First-principles data

Rb2CdSiSe4 in #121 was studied in r2SCAN+rVV10, where its magnetic moment equals 0.00 μB/formula unit. Within PBEsol, L12 CrPt3 in Pm-3m is found to have a net magnetic moment of 2.62 μB per formula unit. FeIrO4 in I41md was studied in r2SCAN, where its magnetic moment per formula unit equals 0.00 μB. Within r2SCAN, MgCoO3 in Cmcm is found to have a total magnetic moment per formula unit of 1.0 μB.